First-principles data

According to r2SCAN, Cu2Sn (P4/nmm) has a calculated band gap of 0.00 eV. According to PBEsol, AuCuO (P21/m) has a volume of 14.7 Å³/atom. According to r2SCAN, RbZnScSe3 (Cmcm) has a magnetic moment of 0.00 μB/atom. According to PET-OMat-S (machine-learned potential), La2TaNb3Au4 (C222) has a lowest optical phonon at the zone centre (negative if imaginary) of -68.08 cm⁻¹. According to r2SCAN, AcRhSnO6 (P-31c) has a states at the Fermi level per eV per atom of its element (Rh 4d) of 0.84, a states at the Fermi level per eV per atom of its element (Ac 6d) of 0.039, a states at the Fermi level per eV per atom of its element (Ac 5f) of 0.013, a states at the Fermi level per eV per atom of its element (Sn 5s) of 0.006, a states at the Fermi level per eV per atom of its element (Sn 5p) of 0.016 and a states at the Fermi level per eV per atom of its element (O 2p) of 0.12. At the r2SCAN+U+rVV10 level, C2H6NiO6 (P21/c) shows a volume of 8.9 Å³/atom. At the HSE06 + spin-orbit coupling level, stannite Cu2CdSiTe4 (I-42m) shows a undoped Seebeck coefficient with scattering by density of states (600 K) of -523 μV/K and a undoped Seebeck coefficient with scattering by density of states (900 K) of -364 μV/K. At the r2SCAN+rVV10 with HSE06 band edges level, the FePt(100)/hexagonal CuAlO2(10-10) interface (remark: this method failed a lab check: a barrier's change between two metals on one substrate) shows an electron barrier of 1.72 eV and a hole barrier of 1.78 eV. At the r2SCAN level, a statistically disordered mixed crystal of ZrFeSi0.5P0.5 (Pnma) shows a formation energy of -0.87 eV/atom. According to r2SCAN, TiPt9Cu2 (P4/mmm) has an elastic constant (C11) of 329 GPa, an elastic constant (C12) of 205 GPa, an elastic constant (C13) of 206 GPa, an elastic constant (C33) of 329 GPa, an elastic constant (C44) of 100 GPa and an elastic constant (C66) of 107 GPa. At the r2SCAN level, LaRh2Al5 (Immm) shows a shear modulus of 46.4 GPa, a Young's modulus of 120 GPa, a Poisson ratio of 0.30, a density of 5.45 g/cm³, a hydrostatic bulk modulus of 96.0 GPa and a universal anisotropy index of 0.31. According to r2SCAN, Ti6Sn5 (Immm) has a states at the Fermi level of 0.67 per eV per atom. At the r2SCAN level, Rb3Na2NpO6 (C2/m) shows a distance to the next valence band of 0.00 eV. According to r2SCAN, Zr2NiAu3Al2 (P3m1) has a mean Bader basin volume (Zr) of 14.1 Å³, a mean Bader basin volume (Ni) of 17.1 Å³, a mean Bader basin volume (Au) of 25.4 Å³ and a mean Bader basin volume (Al) of 9.1 Å³. According to r2SCAN with HSE06 band edges, F on O's site in InGaO3 (R-3) (in the growth that favours it most) has a formation energy with Fermi level in mid gap of -1.25 eV. At the HSE06 level, Cs3InSb2 (Ibam) shows a calculated band gap of 1.25 eV. At the PBEsol+DMFT level, Mn2FeAs (F-43m) (under uniaxial strain of -1% in the [111] direction) shows a largest lasting moment of a d shell in the paramagnet of 2.785 μB and a largest instantaneous moment of a d shell of 3.086 μB. According to PET-OMAD-S (machine-learned potential), Zn5S4Te (P3m1) (under uniaxial strain of -1% in the [1-100] direction) has a lowest optical phonon at the zone centre (negative if imaginary) of 21.89 cm⁻¹. According to r2SCAN, ekanite (Ca2ThSi8O20) has a field gradient Vzz (Ca) of -5.37 ×10²¹ V/m², a field gradient's asymmetry (Ca) of 0.76, a quadrupole coupling size (Ca) of 5.29 MHz, a highest NQR line (Ca) of 1.06 MHz, a field gradient Vzz (Th) of 44.9 ×10²¹ V/m² and a field gradient's asymmetry (Th) of 0.00. According to HSE06, MgSn3PbSe5 (Cm) (under uniaxial strain of +0.5% in the [001] direction) has a calculated band gap of 0.41 eV. According to r2SCAN, CoIrGe (Pnma) has a mean Bader basin volume (Co) of 10.4 Å³, a mean Bader basin volume (Ir) of 17.5 Å³ and a mean Bader basin volume (Ge) of 11.5 Å³. At the r2SCAN with spin-orbit coupling level, BaAgCdGaPo4 (I-4) shows a band gap by r2SCAN with spin-orbit coupling of 0.00 eV. According to PBEsol, CaZn3In (I4mm) has a formation energy of -0.22 eV/atom. According to r2SCAN, Sc4IrCu3 (R-3m) has a states at the Fermi level of 0.70 per eV per atom. According to r2SCAN+U, Ag3FeV2O8 (C2/c) has a vibrational free energy (50 K) of 59 meV/atom, a vibrational free energy (100 K) of 56 meV/atom, a vibrational free energy (200 K) of 41 meV/atom, a vibrational free energy (298 K) of 18 meV/atom, a vibrational free energy (600 K) of -89 meV/atom and a vibrational free energy (1000 K) of -287 meV/atom. At the BLYP level, Pd2AuIn4 (C2/m) (applied [010]–[001] shear of +4.5%) shows a density of states within about 0.2 eV of the Fermi level of 0.429 states/eV per atom, an energy relative to the unstrained cell of 2.583 meV/atom and a shear stress of 0.767 GPa. At the HSE06 level, Sr3ScTi2O9 (P-3m1) shows a calculated gap of one spin of 4.40 eV. At the r2SCAN level, Sr2In4Ga3Al (P-4m2) shows an interband ε2 (0.5 eV) of 47, an interband ε2 (0.75 eV) of 23, an interband ε2 (1 eV) of 19, an interband ε2 (1.25 eV) of 22, an interband ε2 (1.5 eV) of 28 and an interband ε2 (2 eV) of 30. According to r2SCAN+rVV10 with HSE06 band edges, LiO(0001) deposited on Nb2O5(100) has a valence offset (film less substrate) of 2.84 eV and a conduction offset (film less substrate) of 3.10 eV. According to r2SCAN+D3(BJ), H2As2ZrO6 (P-3m1) has a highest zone-centre vibration of the computed cell of 2303 cm⁻¹. According to HSE06, URuSn (P-62m) has a calculated band gap of 0.00 eV. In experiments on it, the band gap is 0 eV (ZrNiAl type, a metal, no gap). According to HSE06, Cd3SiO5 (P4/nmm) has a calculated least direct gap of 2.52 eV and a calculated band gap with spin-orbit coupling of 2.51 eV.